DFT results

PET-OMAD-S (machine-learned potential) gives Ta$_{2}$W intermetallic (P4/mmm, tetragonal) an energy of formation of -0.06 eV/atom. r2SCAN meta-GGA predicts that rubidium potassium tungsten oxide (Rb$_{2}$K$_{3}$WO$_{6}$) (C2/m, monoclinic) has a magnetisation of 0.053 T and a spin polarisation at Fermi level of -100 %. r2SCAN meta-GGA predicts that YNiAl3 (Pnma) has an absorption of a small sphere in water (400 to 700 nm) of 13 μm²/μm³ and an absorption of a small sphere in water (700 to 1350 nm) of 5.9 μm²/μm³. r2SCAN meta-GGA gives a neutral vacancy on the N sublattice (VN) in strontium gallium nitride (Sr$_{3}$GaN$_{3}$) (P6$_{3}$/m, hexagonal) (N-rich) a defect formation energy of 1.30 eV. HSE06+SOC gives n-type carriers in strontium metatantalate (P4/mmm, tetragonal) a Seebeck coefficient at 900 K (doping 1e+18 per cm³) of -613 μV/K, a Seebeck coefficient at 900 K (doping 1e+19 per cm³) of -416 μV/K, a Seebeck coefficient at 900 K (doping 1e+20 per cm³) of -225 μV/K and a Seebeck coefficient at 900 K (doping 1e+21 per cm³) of -72 μV/K. r2SCAN meta-GGA gives ruthenium aluminum phosphide (Ru$_{2}$AlP) (Cmcm, orthorhombic) an interband ε2 (0.5 eV) of 32, an interband ε2 (0.75 eV) of 28, an interband ε2 (1 eV) of 20, an interband ε2 (1.25 eV) of 17, an interband ε2 (1.5 eV) of 18 and an interband ε2 (2 eV) of 17. r2SCAN meta-GGA gives Fe$_{2}$Pt$_{5}$Ga intermetallic (Pbam, orthorhombic) a states at the Fermi level of 0.45 per eV per atom. MS-B86bl predicts that In$_{2}$Pd$_{3}$Zn intermetallic (P4/mmm, tetragonal) has a volume of 16.3 Å³/atom. r2SCAN meta-GGA predicts that the (102) surface of YMg2Si2 (P4/mmm) has a surface energy of 1.11 J/m2. r2SCAN meta-GGA gives LiYPtSn intermetallic (F$\bar{4}$3m, cubic) a bulk over shear modulus of 1.85, a longitudinal sound speed of 4.41 km/s, a transverse sound speed of 2.47 km/s, a mean sound speed of 2.75 km/s, a Debye temperature of 308 K and a minimum lattice thermal conductivity of 0.74 W/(m K). r2SCAN+rVV10 gives cesium mercury titanium sulfide (Cs$_{2}$Hg$_{3}$Ti$_{2}$S$_{8}$) (P$\bar{1}$, triclinic) a volume of 27.6 Å³/atom. r2SCAN shifted to the HSE06 gap gives Na3TaF8 (C2/c) a refractive index at long wavelengths of 1.47, an electronic permittivity of 2.15, a refractive index at 589 nm of 1.47, a birefringence at long wavelengths of 0.027, a birefringence at 589 nm of 0.028 and a Abbe number of 79.